{"compound": "Pd2DyGe2", "space_group": "I4/mmm", "method": "r2SCAN", "cell volume (10 atoms) [Å³]": 180.9}
{"compound": "LiBSeTe", "space_group": "Pmm2", "method": "PBEsol", "cell volume [Å³]": 80.49, "number of formula units Z": 1, "volume per atom [Å³]": 20.12}